PET-OMat-S (machine-learned potential) run on InAlAsSb (R3m) finished: cell volume (hexagonal axes) = 356.9 Å³, number of formula units Z = 3
DFT (LDA) run on BeZn2Te3 (P3m1, trigonal) finished: unit cell volume = 149.8 Å³, number of atoms in the cell = 6, volume per atom = 24.97 Å³
DFT-HSE06 run on NaLaTi2O6 (C2/m, monoclinic) finished: unit-cell volume (Z = 2) = 318.5 Å³
PET-OMat-S (machine-learned potential) run on InP (P42/mnm, tetragonal) finished: unit cell volume = 223.0 Å³, number of atoms in the cell = 8, volume per atom = 27.88 Å³
DFT-r2SCAN run on LuCl3 (P-31m, trigonal) finished: unit cell volume = 244.6 Å³, number of formula units Z = 2
DFT (LDA) run on GaP finished: volume of the unit cell = 157.7 Å³, number of atoms in the cell = 8
PET-OMAD-S+D3(BJ) (machine-learned potential) run on Ga2PBr (R3m) finished: unit cell volume (hexagonal axes) = 290.9 Å³, number of atoms in the cell = 12
r2SCAN+rVV10 run on ordered Cu2Te2.5Se0.5 (Pmmn, orthorhombic) finished: volume of the conventional unit cell = 471.0 Å³, number of atoms in the cell = 20
PET-MAD-S 1.6 (machine-learned potential) run on Au3Cu7 (C2/m) finished: volume of the conventional unit cell = 269.1 Å³, number of formula units Z = 2
TM run on Sr3In2O6 (I4/mmm, tetragonal) finished: conventional cell volume (22 atoms) = 348.5 Å³
r2SCAN+rVV10 run on C12H8Cl2N2 (P21/c, monoclinic) finished: volume of the conventional unit cell = 506.9 Å³, number of formula units Z = 2
r2SCAN+rVV10 run on Rb2EuBr5 (Pnma, orthorhombic) finished: unit cell volume = 1061 Å³, number of atoms in the cell = 32